{"compound": "Ba6SiGeO2", "space_group": "I-42m", "method": "PBEsol", "conventional cell volume [Å³]": 597.3, "number of atoms in the cell": 20}
{"compound": "CdPb₂SnTe₄", "space_group": "R-3m, #166", "method": "PBEsol", "unit cell volume (hexagonal axes, 24 atoms) [Å³]": 748.2, "volume per atom [Å³]": 31.17}
{"compound": "F₉Mn₂NiTl₃", "space_group": "P-3m1, #164", "method": "r2SCAN+U", "unit cell volume (Z = 1) [Å³]": 220.2}
{"compound": "PPtRu", "space_group": "F-43m, #216", "method": "PET-OMat-S (machine-learned potential)", "conventional cell volume [Å³]": 176.0, "number of formula units Z": 4}
{"compound": "Nb8Fe", "space_group": "I4/mmm", "method": "r2SCAN", "conventional cell volume (18 atoms) [Å³]": 307.5, "volume per atom [Å³]": 17.08}
{"compound": "Zr3NiO", "space_group": "Cmcm", "method": "r2SCAN", "conventional cell volume (Z = 4) [Å³]": 320.8}
{"compound": "Co₃Ir", "space_group": "Pm-3m, #221", "method": "r2SCAN+rVV10", "unit cell volume (4 atoms) [Å³]": 47.84}
{"compound": "AlInN₂", "space_group": "P3m1, #156", "method": "PET-OMat-S (machine-learned potential)", "unit-cell volume (8 atoms) [Å³]": 106.1, "volume per atom [Å³]": 13.26}
{"compound": "AsCuN₂", "space_group": "I-42d, #122", "method": "r2SCAN", "unit cell volume (Z = 4) [Å³]": 178.3}
{"compound": "BGaP₂", "space_group": "P3m1, #156", "method": "PBEsol", "volume of the unit cell (8 atoms) [Å³]": 124.6}
{"compound": "Au₁₀Ba₅Cs₃Sn₂", "space_group": "R-3m, #166", "method": "PBE", "unit cell volume (hexagonal axes, Z = 3) [Å³]": 2287}
{"compound": "As₂BaFeNi", "space_group": "I-4m2, #119", "method": "r2SCAN", "cell volume V [Å³]": 205.9, "number of atoms in the cell": 10}